Calculated properties

strontium indium silicide (Sr5In5Si) (space group P-6m2, hexagonal) / DFT (r2SCAN) / L* 81 / CIELAB a* (+ red, − green) -1 / colour coordinate b* 4 / CIELAB chroma C* 4
VWMo6 (space group Cmmm) / DFT (r2SCAN) / L* 81 / CIELAB a* (+ red, − green) 1 / colour coordinate b* 0.00 / CIELAB chroma C* 1
intermetallic Sc13Ni6In (space group R-3m, rhombohedral) / DFT (r2SCAN) / L* 79 / CIELAB a* (+ red, − green) 0.00 / colour coordinate b* 6 / CIELAB chroma C* 6
strontium platinum telluride (SrPtTe) (space group P6_3/mmc, hexagonal) / r2SCAN+rVV10 / L* 71 / CIELAB a* (+ red, − green) 1 / colour coordinate b* 6 / CIELAB chroma C* 6
hafnium gallium nitride (Hf2GaN) (space group R3m, rhombohedral) / DFT (r2SCAN) / L* 75 / CIELAB a* (+ red, − green) 1 / colour coordinate b* -1 / CIELAB chroma C* 1
intermetallic BaIn7 (space group P4/mmm, tetragonal) / DFT (r2SCAN) / L* 85 / CIELAB a* (+ red, − green) -1 / colour coordinate b* -2 / CIELAB chroma C* 2
scandium ruthenium boride (ScRu3B4) (space group Cmcm, orthorhombic) / DFT (r2SCAN) / L* 77 / CIELAB a* (+ red, − green) -1 / colour coordinate b* 2 / CIELAB chroma C* 2
calcium nickel antimonide (CaNiSb) (space group Pnma, orthorhombic) / DFT (r2SCAN) / L* 70 / CIELAB a* (+ red, − green) -8 / colour coordinate b* 3 / CIELAB chroma C* 8
molybdenum nickel germanide (MoNi9Ge2) (space group P4/mmm, tetragonal) / DFT (r2SCAN) / L* 84 / CIELAB a* (+ red, − green) 0.00 / colour coordinate b* 3 / CIELAB chroma C* 3
intermetallic Pd2Au3Al2 (space group C2/m, monoclinic) / DFT (r2SCAN) / L* 82 / CIELAB a* (+ red, − green) 6 / colour coordinate b* 14 / CIELAB chroma C* 15
ScCoIr2B (space group P4/mmm) / DFT (r2SCAN) / L* 76 / CIELAB a* (+ red, − green) -4 / colour coordinate b* -4 / CIELAB chroma C* 6
thorium protactinium oxide (ThPa3O8) (space group R-3m, rhombohedral) / DFT (r2SCAN) / L* 31 / CIELAB a* (+ red, − green) 9 / colour coordinate b* -8 / CIELAB chroma C* 12
vanadium aluminum antimonide (V2AlSb3) (space group P-4m2, tetragonal) / DFT (r2SCAN) / L* 77 / CIELAB a* (+ red, − green) 1 / colour coordinate b* 0.00 / CIELAB chroma C* 1
CaPd6Bi6 (space group Immm) / DFT (r2SCAN) / L* 83 / CIELAB a* (+ red, − green) -1 / colour coordinate b* 7 / CIELAB chroma C* 7
intermetallic LaRhCu2 (space group Pmmn, orthorhombic) / DFT (r2SCAN) / L* 77 / CIELAB a* (+ red, − green) 1 / colour coordinate b* 1 / CIELAB chroma C* 1
intermetallic Ag3In (space group Pmm2, orthorhombic) / DFT (r2SCAN) / L* 91 / CIELAB a* (+ red, − green) -1 / colour coordinate b* 6 / CIELAB chroma C* 6